## TiTaNb2Ru8 (R3m)
DFT-PBEsol results
unit cell volume (hexagonal axes, Z = 3): 542.2 Å³

## rhombohedral Cd$_4$ZnS$_4$Te (No. 160)
DFT (r2SCAN) results
unit cell volume (hexagonal axes): 778.3 Å³
number of formula units Z: 3

## CsLa2H2S2 (R-3m)
DFT (r2SCAN) results
unit cell volume (hexagonal axes, Z = 3): 526.9 Å³
volume per atom: 25.09 Å³

## trigonal Y$_2$TaS$_5$ (No. 147)
r2SCAN+rVV10 results
unit cell volume (Z = 8): 1492 Å³

## GaB2P3 (P3m1)
DFT (r2SCAN) results
unit cell volume (Z = 2): 171.1 Å³

## trigonal ordered Ge$_{0.25}$Si$_{0.75}$O$_2$ (No. 149)
rigid-ion Morse (force field) results
unit cell volume (24 atoms): 422.7 Å³
volume per atom: 17.61 Å³

## InGaZnO4 (Cm)
SevenNet-l3i5 (machine-learned potential) results
unit cell volume: 170.3 Å³
number of formula units Z: 2

## tetragonal MgIn$_2$Po$_4$ (No. 121)
PET-MAD-S 1.6 (machine-learned potential) results
unit cell volume (Z = 2): 537.5 Å³

## orthorhombic Pt$_2$GeSi (No. 26)
PET-OMAD-S (machine-learned potential) results
unit cell volume: 124.1 Å³
number of formula units Z: 2

## MnIrPtAl (F-43m)
MS0 results
unit cell volume: 221.7 Å³
number of atoms in the cell: 16
volume per atom: 13.86 Å³

## orthorhombic ordered Rb$_2$Al$_{2.5}$In$_{0.5}$ (No. 44)
PET-OMat-S (machine-learned potential) results
unit cell volume: 680.1 Å³
number of atoms in the cell: 20

## NaHgZn2InTe5 (P212121)
r2SCAN+rVV10 results
unit cell volume (Z = 4): 1222 Å³

## monoclinic Be$_2$Cl$_3$I (No. 8)
DFT (LDA) results
unit cell volume: 288.9 Å³
number of formula units Z: 2

## rhombohedral TiNbC$_2$ (No. 166)
PET-OMAD-S (machine-learned potential) results
unit cell volume (hexagonal axes): 251.0 Å³
number of atoms in the cell: 24

## rhombohedral ScBPAs (No. 160)
DFT-PBEsol results
unit cell volume (hexagonal axes, Z = 3): 222.3 Å³
volume per atom: 18.52 Å³

## monoclinic Sn$_2$BiSbSe$_2$S$_3$ (No. 8)
DFT (r2SCAN) results
unit cell volume: 500.8 Å³
number of formula units Z: 2